r2SCAN gives sodium-doped SnS containing 10 mol% SnSe, with a dopant concentration of 10^18.55 cm⁻³, after growth in 10^−1.5 bar of hydrogen at 400 °C and anion share 1 followed by annealing at 400 °C (remark: hydrogen from H2 or its compound with the anion, whichever gives it the lower chemical potential; in holes, at the solubility limit) a common logarithm of the doping limit per cubic centimetre of 20.30.